Calculated properties

With DFT-r2SCAN, we obtain for Hg3K (space group No. 221) a cell volume (4 atoms) of 119.3 Å³.
Calculations on Hf2CN (space group P4/nmm) with PET-OMAD-S (machine-learned potential) yield a cell volume (Z = 2) of 94.49 Å³ and a volume per atom of 11.81 Å³.
Calculations on CHfN3Zr3 (space group No. 38) with DFT-r2SCAN yield a cell volume (Z = 2) of 195.1 Å³ and a volume per atom of 12.20 Å³.
Calculations on Ir2SnTi (space group No. 139) with r²SCAN+SOC yield a cell volume of 125.8 Å³ and a number of atoms in the cell of 8.
Calculations on Al2NiTa (space group No. 119) with PET-OMat-S (machine-learned potential) yield a cell volume of 117.9 Å³, a number of atoms in the cell of 8 and a volume per atom of 14.73 Å³.
Calculations on Al5PAs4 (space group Cm) with DFT-PBEsol yield a cell volume of 448.1 Å³ and a number of formula units Z of 2.
Calculations on La2Se5 (space group Cmcm) with r²SCAN+rVV10 yield a cell volume (28 atoms) of 715.1 Å³.
Calculations on NbO8Ti2Zr (space group No. 119) with MACE-MPA-0 (machine-learned potential) yield a cell volume of 296.0 Å³ and a number of atoms in the cell of 24.
Calculations on AlGaNP (space group No. 26) with DFT-PBE yield a cell volume (8 atoms) of 123.5 Å³.
With r²SCAN+SOC, we obtain for BiCl6Cs2Li (space group No. 225) a cell volume (Z = 4) of 1195 Å³.
With DFT-r2SCAN, we obtain for MnSe (space group P63/mmc) (remark: not the ground state; doubtful: it relaxed to a cell whose proportions differ from the given one's by over 8%) a cell volume (Z = 2) of 83.02 Å³.
Calculations on Pt2S5TaTe (space group No. 8) with HSE06+D3(BJ) yield a cell volume (18 atoms) of 340.8 Å³.